Simulation summary

At the r²SCAN level, Au₅Zn in No. 65 shows a cell volume (12 atoms) of 203.8 Å³.

According to GGA-PBEsol, CaGa₆ in No. 123 has a cell volume of 136.5 Å³ and a number of formula units Z of 1.

At the GGA-PBEsol level, Na₂YAgI₆ in No. 146 shows a cell volume (hexagonal axes, 30 atoms) of 1131 Å³.

At the GGA-PBE level, B1 TiC shows a cell volume of 81.09 Å³ and a number of atoms in the cell of 8.

At the MACE-MPA-0 (machine-learned potential) level, KBr₂ in No. 12 shows a cell volume (Z = 4) of 535.8 Å³.

According to optB88-vdW, MnIrTe in F-43m has a cell volume of 242.0 Å³, a number of atoms in the cell of 12 and a volume per atom of 20.17 Å³.

At the GGA-PBE level, CeIrPt₂Si₂ in No. 65 shows a cell volume of 207.6 Å³, a number of atoms in the cell of 12 and a volume per atom of 17.30 Å³.

According to r2SCAN+rVV10, K₄MgCl₆ in No. 167 has a cell volume (hexagonal axes) of 1788 Å³ and a number of formula units Z of 6.

According to r2SCAN+rVV10, GeSi2O6 in C2 has a cell volume of 225.9 Å³ and a number of formula units Z of 2.

According to r2SCAN+U, NaMg₄V₃O₁₂ in No. 122 has a cell volume (Z = 4) of 904.8 Å³.

According to r²SCAN, TlF₂ in No. 166 has a cell volume (hexagonal axes) of 300.2 Å³, a number of formula units Z of 6 and a volume per atom of 16.68 Å³.

At the r2SCAN+rVV10 level, C₇H₇BrN₂O in No. 4 shows a cell volume (Z = 2) of 374.8 Å³.

At the Stillinger-Weber (force field) level, CdZnTe₂ in No. 160 shows a cell volume (hexagonal axes) of 372.2 Å³, a number of formula units Z of 3 and a volume per atom of 31.02 Å³.

According to r2SCAN+rVV10, V₄SeTe₇ in No. 156 has a cell volume of 306.4 Å³, a number of formula units Z of 1 and a volume per atom of 25.54 Å³.

According to MACE-MPA-0 (machine-learned potential), CdPb4Se5 in I4/mmm has a cell volume of 580.8 Å³ and a number of formula units Z of 2.

At the DFT-LDA level, MnS₂ in No. 205 shows a cell volume (Z = 4) of 156.8 Å³.

At the GGA-PBEsol level, Mg2Rh2Ga3 in C2/m shows a cell volume (14 atoms) of 230.3 Å³ and a volume per atom of 16.45 Å³.

According to PET-OMat-S (machine-learned potential), BaScSi in P4/nmm has a cell volume (Z = 2) of 178.1 Å³ and a volume per atom of 29.68 Å³.

According to GGA-PBE, Si₂CGe in No. 160 has a cell volume (hexagonal axes, 12 atoms) of 184.3 Å³.

According to HSE, Cu₂CdGeS₂Te₂ in No. 42 has a cell volume (Z = 4) of 776.4 Å³ and a volume per atom of 24.26 Å³.

At the OFR2 level, TaNi3 in Pm-3m shows a cell volume (4 atoms) of 48.16 Å³ and a volume per atom of 12.04 Å³.

At the DFT-LDA level, MgTiSnO₅ in No. 36 shows a cell volume (32 atoms) of 381.2 Å³ and a volume per atom of 11.91 Å³.

According to PET-OMAD-S (machine-learned potential), WS in P-6m2 has a cell volume (Z = 1) of 28.23 Å³.

According to r2SCAN+rVV10, SiSeBr in P2/m has a cell volume of 172.0 Å³, a number of atoms in the cell of 6 and a volume per atom of 28.67 Å³.